r2SCAN+rVV10 run on erniggliite (Tl2SnAs2S6) finished: volume of the unit cell = 276.8 Å³, number of formula units Z = 1